{"formula": "uranium vanadium carbide U₂V₂C₃", "sg": "C2/m, #12", "xc": "r²SCAN", "average interband ε_2 from 800 to 2500 nm": 41.9, "spectrally averaged (700–1350 nm) volume-normalised absorption of a small nanosphere in water [μm² per μm³]": 4.6, "spectrally averaged (400–700 nm) volume-normalised absorption of a small nanosphere in water [μm² per μm³]": 12.5}
{"formula": "PdIn", "sg": "Pm-3m", "xc": "r²SCAN", "average interband ε_2 from 800 to 2500 nm": 1.7, "spectrally averaged (700–1350 nm) volume-normalised absorption of a small nanosphere in water [μm² per μm³]": 3.6, "spectrally averaged (400–700 nm) volume-normalised absorption of a small nanosphere in water [μm² per μm³]": 29.3}
{"formula": "Hf₂AlC MAX phase", "xc": "r²SCAN", "average interband ε_2 from 800 to 2500 nm": 19.0, "spectrally averaged (700–1350 nm) volume-normalised absorption of a small nanosphere in water [μm² per μm³]": 6.2, "spectrally averaged (400–700 nm) volume-normalised absorption of a small nanosphere in water [μm² per μm³]": 14.9}